DFT results

Formula & Symmetry & Functional & Mean density of states in a window of roughly ±0.4 eV centred on E$_{F}$ [states/eV per atom] & Spin polarization P close to the Fermi level [%] & Maximum local spin moment [μB] \\
\hline
orthorhombic CCo$_{2}$MgRh & Pmmm & HSE06 hybrid DFT & 0.277 & -3.90 & 1.810 \\